First-principles data

r²SCAN+U run on Ba2LuMoO6 (space group Immm, No. 71) finished: density = 7.35 g/cm³, energy above competing phases = -15 meV/atom
DFT (PBE) run on NbIr3 (space group Pm-3m, No. 221), on the lattice of HfIr3 finished: theoretical band gap = 0.0 eV
r²SCAN+rVV10, averaged at 300 K run on tetragonal perovskite potassium trifluorochromate(II) finished: mean hole mass = 3.41 mₑ
r2SCAN meta-GGA run on 2H-tantalum disulphide finished: least plasma energy over polarisations = 1.21 eV, share of sunlight that a flat surface absorbs = 70 %, plasmonic quality −ε1/ε2 at 1550 nm = 0.15, reflectance at 1550 nm = 73 %, contrast of the reflectance between polarisations at 1550 nm = 43 points, ratio of the second-greatest to the greatest of the three principal plasma energies = 1